[r²SCAN] Sc6CrSb2 (P-62m): Cr atomic magnetic moment μ(Cr) = -3.09 μ_B
[r²SCAN] Pt2RhAl (Cmmm): Pt 5d partial density of states at the Fermi level per eV per Pt atom = 0.55, Rh 4d partial density of states at the Fermi level per eV per Rh atom = 1.19, Al 3p partial density of states at the Fermi level per eV per Al atom = 0.091
[r²SCAN] La3YO (Pm-3m), pressure: 0.5 GPa: volume per atom = 27.7 Å³/atom
[r²SCAN] Cs3Rb4Au5O2 (Immm): O quadrupolar coupling magnitude = 6.61 MHz, highest zero-field quadrupole resonance frequency of the O nuclei = 1.97 MHz
[GGA-PBEsol] CaSnO3 (P21/c), neutral Sn self-interstitial, 40-atom supercell: largest atomic shift in the host crystal = 1.389 Å
[r²SCAN] NbRu2Zn (Fm-3m): ε2^inter(3 eV) = 48, ε2^inter(5 eV) = 12
[r²SCAN] HfIn (P4/nmm): DOS within ~0.2 eV of EF = 0.640 states/eV per atom, mean Fermi velocity ⟨vF⟩ = 4.410 10⁵ m/s, direction-averaged ωp = 4.808 eV, ħω_p,ab = 5.330 eV, ρ0λ averaged over transport directions = 13.21 10⁻¹⁶ Ω m², basal-plane ρλ = 10.68 10⁻¹⁶ Ω m²
[r2SCAN+rVV10] Sn4Sb3Se (Cmmm): ρλ product along the least favorable axis = 14.7 ×10⁻¹⁶ Ω m²
[Eliashberg theory (on r2SCAN's linear response, with PBEsol's spin-orbit correction)] Y4TaN5 (I4): electronic heat capacity coefficient calculated with r2SCAN, after any correction for spin-orbit interaction = 7.92 mJ/(mol K²), anisotropic Eliashberg Tc (r2SCAN, with any spin-orbit correction) = 2.6 K, electron-phonon coupling strength = 0.52, superconducting critical temperature Tc (isotropic Migdal–Eliashberg, r2SCAN, with any spin–orbit coupling correction) = 2.6 K, superconducting gap variation across the Fermi surface (r2SCAN, SOC-corrected where applicable) = 35 %, London magnetic penetration depth of the defect-free crystal (r2SCAN plus any SOC correction) = 52 nm
[r²SCAN] LaIr2SnP (P4/nmm) (remark: metallic, and in good metals electrons carry most of the heat): Pugh's ratio B/G = 2.39, longitudinal wave velocity = 4.55 km s⁻¹, speed of sound (transverse waves) = 2.36 km s⁻¹, average speed of sound = 2.64 km s⁻¹, T_Debye = 291 K, minimum lattice thermal conductivity = 0.71 W/mK
[r²SCAN] ZrIrGe (Pnma): D(EF) = 0.58 per eV per atom
[r2SCAN+U] KGdFeO3 (Cmcm): c-axis hole effective mass = 3.1 mₑ, mh* (∥ a) = 12 mₑ, hole effective mass along the b axis = 13 mₑ